Simulation summary

Within r2SCAN meta-GGA, the (112) surface plane of Pt6AlSn (space group P4/mmm, no. 123) is found to have a r2SCAN-calculated energy of nondissociative adsorption of H2O of -0.63 eV. Within PET-OMAD-S+D3(BJ) (machine-learned potential), W3MoS7O (space group Pm, no. 6) is found to have a B0 of 82 GPa. Within r2SCAN+rVV10, LaCuO3 (11-20) grown on Sr2GeSe4 (100) (remark: this method failed a lab check: work of separation) is found to have an ideal work of separation of 1.04 J/m². CrNi3P4 (space group Pm, no. 6) was studied in r2SCAN meta-GGA (remark: metallic, and in good metals electrons carry most of the heat), where its ratio of bulk to shear moduli (K/G) equals 1.59, its longitudinal speed of sound equals 6.50 km/s, its transverse sound velocity equals 3.81 km/s, its mean sound speed equals 4.22 km/s, its Debye characteristic temperature equals 546 K and its minimal lattice thermal conductivity (k_min) equals 1.5 W/(m·K). Within r2SCAN+rVV10 with HSE06 band edges, I-42m Cu2CdGeTe4(001) on Pa-3 MgSe2(100) is found to have a barrier height for holes going from Cu2CdGeTe4 to MgSe2 of 0.78 eV and a barrier height for electrons going from MgSe2 to Cu2CdGeTe4 of -1.36 eV. Within r2SCAN+rVV10, vacancy-ordered double perovskite Rb2PdCl6 (space group Fm-3m) is found to have a maximum phonon frequency of 353 1/cm, a highest zone-centre LO frequency of 352 1/cm, a mean phonon frequency of 156 1/cm, a Debye temperature from the mean phonon frequency of 300 K, a widest gap in the phonon density of states of 90 1/cm and a ZPE of 29.0 meV per atom. Within r2SCAN+rVV10 with HSE06 band edges, a ScTaO4 (010)/ZnSiO3 (110) junction is found to have a barrier height for holes going from ScTaO4 to ZnSiO3 of 0.42 eV and a barrier height for electrons going from ZnSiO3 to ScTaO4 of 0.67 eV. Tl2GeCl5Br (space group I4mm, no. 107) was studied in MVS, where its average electron effective mass equals 0.57 m₀. Within HSE06 hybrid DFT, sumanene (C21H12) is found to have a calculated minimum direct band gap of 3.60 eV and a bandgap calculated with spin–orbit coupling (SOC) of 3.60 eV. Cs2AgRuCl6 (space group Fm-3m, no. 225) was studied in r2SCAN+rVV10, where its volume per atom equals 26.1 Å³/atom. Within r2SCAN+rVV10 shifted to the HSE06 gap, Rb5NpS6 (space group C2/m, no. 12) is found to have a calculated blueshift of the absorption onset from the bandgap of 0.47 eV, a photon energy at which the direct absorption coefficient reaches 10 μm⁻¹ of 2.34 eV, a linear absorption coefficient (direct transitions, 589 nm) of 0.11 per μm and a η_max of an ideal 0.5 μm thick solar cell (direct transitions only) of 14.3 %. Hydrogen in an interstitial position (H_i) in calcium wolframate (space group I41/a, no. 88) was studied in r2SCAN with HSE06 band edges (remark: further charges may be stable), where its ε(+1/−1) − Ev equals 4.17 eV and its Ec − ε(+1/−1) equals 1.51 eV.